{"formula": "La2PdCu4Ge3", "sg": "P-4m2", "xc": "r2SCAN meta-GGA", "computed E_gap [eV]": 0.00}
{"formula": "orthorhombic Cs2TlCl3", "sg": "Immm", "case": "-0.75% biaxial strain parallel to (001)", "xc": "HSE06 hybrid DFT", "computed E_gap [eV]": 5.01}
{"formula": "CsBH4", "sg": "F-43m", "case": "(001) surface, 7.2 Å film", "xc": "r²SCAN+D3(BJ)", "computed E_gap [eV]": 6.15}
{"formula": "tetragonal CaC2", "sg": "I4/mmm", "xc": "HSE06 hybrid DFT", "computed E_gap [eV]": 2.61}